We ran DFT-r2SCAN on CrB-type CaSi (space group Cmcm) and found that its resistivity rise at 300 K is 0.39 % per K, its resistivity at 77 K is 3.8 μΩ cm, its resistivity of 8nm wire along best of three axes at 300 K is 42 μΩ cm, its current weighted mean free path at 300 K is 9.4 nm, its Drude lifetime at 300 K is 18 fs and its electronic thermal conductivity by Wiedemann Franz at 300 K is 20 W/(m K).
When YFeAl2 (space group Cmcm) is calculated with DFT-r2SCAN, the field gradient Vzz (Y) is 5.22 ×10²¹ V/m², the field gradient's asymmetry (Y) is 0.94, the field gradient Vzz (Fe) is -2.84 ×10²¹ V/m², the field gradient's asymmetry (Fe) is 0.48, the field gradient Vzz (Al) is 2.24 ×10²¹ V/m² and the field gradient's asymmetry (Al) is 0.15.
We ran PBE0 on a complex of Si-site Zr and Si-site Hf in α-quartz SiO2 (space group P3221) and found that its binding energy (positive if they attract) (Hf_Si(0) + Zr_Si(0) → Hf_Si–Zr_Si(0)) is -0.25 eV and its binding energy (positive if they attract) (Hf_Si(0) + Zr_Si(-1) → Hf_Si–Zr_Si(-1)) is 0.24 eV.
When LaZrAg2Sb2 (space group P-3m1) is calculated with DFT-r2SCAN, the resistivity times mean free path, ρλ (along c) is 15.12 10⁻¹⁶ Ω m².
We ran r2SCAN+U on orthorhombic MgFeSiO4 (space group Pnma) (T = 300 K) and found that its lattice thermal conductivity within one 100 nm grain (a) is 3.1 W/(m K), its lattice thermal conductivity within one 100 nm grain (b) is 5.3 W/(m K) and its lattice thermal conductivity within one 100 nm grain (c) is 5.4 W/(m K).
We ran DFT-r2SCAN on orthorhombic Ni3Pt3Ga2 (space group Pmmm) and found that its states at the Fermi level is 0.45 per eV per atom.
We ran DFT-r2SCAN on the (2 1 0) surface plane of cubic HoAl3 (space group Pm-3m) and found that its work function is 3.5 eV.
We ran r2SCAN+rVV10 on monoclinic Nb7Te12 (space group C2/m) and found that its volume is 26 Å³/atom.